When HgZnSn2Sb4 in No. 82 is calculated with r²SCAN, the lowest optical phonon frequency at Γ (imaginary shown as negative) is 33.26 cm^-1. We ran r²SCAN on Ca4Ag3 in No. 166 and found that its reflectance (λ = 450 nm) is 58 %, its reflectance (λ = 550 nm) is 65 %, its reflectance (λ = 633 nm) is 75 % and its reflectance (λ = 650 nm) is 76 %. When hole-type charge carriers in NbNiAs in No. 62 is calculated with r²SCAN + spin-orbit coupling (remark: The undoped crystal's own electrons and holes change the coefficient by 10 μV/K or more up to 10²¹ per cm³ at 300 K, up to 10²¹ at 600 K and up to 10²¹ at 900 K, and the second set's often at heavier doping and lower temperature too. Those values, of which some even have their sign reversed, hang on the overlap, and on giving electrons and holes the same relaxation time. r2SCAN can close a real gap. HSE06 gives these bands no gap), the thermopower at 600 K for a doping level of 1e+18 cm⁻³ is 4 μV/K, the thermopower at 600 K for a doping level of 1e+19 cm⁻³ is 5 μV/K, the thermopower at 600 K for a doping level of 1e+20 cm⁻³ is 9 μV/K and the thermopower at 600 K for a doping level of 1e+21 cm⁻³ is 37 μV/K. We ran r²SCAN on TaMoCo in I4mm (remark: doubtful) and found that its bulk modulus K is 220 GPa. When a fcc Pt(100)/tetragonal Hg2GeSe4(001) stack is calculated with r²SCAN+rVV10 (remark: this method failed a lab check: work of separation), the interface separation energy is 1.94 J/m^2. When Li2TlLaBr6 in No. 146 is calculated with r²SCAN+rVV10, the E above hull is 69 meV/atom, the cohesive energy is 3.62 eV/atom, the crystallographic density D_x is 4.74 g/cm3 and the ΔH_f (incl. SOC) is -1.728 eV/atom. We ran r²SCAN+rVV10 on a tetragonal InGaAs2(112) [zincblende (110)]/hexagonal WSe2(0001) stack and found that its interface separation energy is 0.260 J/m^2, its smallest cross-interface atomic separation is 3.45 Å and its interface dipole potential step ΔV is 0.0405 eV. We ran r²SCAN on zinc oxide (-1% uniaxial strain along [11-20]) and found that its lowest optical phonon frequency at Γ (imaginary shown as negative) is 90.36 cm^-1, its average lattice thermal conductivity at 300 K is 49.34 W/(m K), its basal-plane (⊥ c) lattice thermal conductivity at T = 300 K is 47.19 W/(m K), its κ_L,c(300 K) is 53.65 W/(m K) and its average κ_L at 300 K (isotopically pure) is 54.90 W/(m K). Experiment gives unstrained ZnO (P63mc) a thermal conductivity of 54 W/(m K) (single crystal, along c, 300 K). Experiment gives unstrained ZnO (wurtzite, P63mc) a thermal conductivity of 60 W/(m K) (300 K) and a thermal conductivity of 60 W/(m K) (in the basal plane). When the (011) surface of CaAlF5 in P21/c (ending in half a plane of F over F, from the bulk band edges) is calculated with HSE, the surface IP is 10.9 eV. We ran r²SCAN on Y2AuC in No. 194 and found that its absorption cross section per particle volume (C_abs/V) for a small sphere immersed in water, 400 to 700 nm is 13 μm²/μm³ and its absorption cross section per particle volume (C_abs/V) for a small sphere immersed in water, 700 to 1350 nm is 6.9 μm²/μm³. We ran HSE on PbCd2Hg2Se5 in P1 and found that its calculated maximum gap around the Fermi energy is 1.449 eV and its calculated energy of the lowest unoccupied state relative to the highest occupied state is 1.449 eV. We ran r²SCAN on V9Ir in No. 12 and found that its calculated energy gap including spin-orbit interaction is 0.00 eV. When Y3ZnNiCuAl3 in No. 174 is calculated with r²SCAN, the average DOS within approximately ±0.2 eV of the Fermi level is 0.657 states/eV per atom. When Ni7P3 in No. 148 is calculated with r²SCAN, the L* is 75, the a* (CIELAB colour) is 3, the b* (CIELAB color) is 6 and the C* (CIELAB color) is 7. We ran r²SCAN on VW2Mn5B2 in P4/mbm and found that its zz component of the V electric-field-gradient tensor in its principal axis system is -3.06 ×10²¹ V/m², its asymmetry parameter η of the V EFG tensor is 0.00, its V quadrupolar coupling constant C_Q (absolute value) is 3.85 MHz, its V NQR frequency ν_NQR (highest line) is 0.824 MHz, its zz component of the W electric-field-gradient tensor in its principal axis system is -12.3 ×10²¹ V/m² and its asymmetry parameter η of the W EFG tensor is 0.88. We ran r²SCAN on Ga2TiO5 in No. 15 and found that its magnetic moment per atom is 0.0 μB/atom.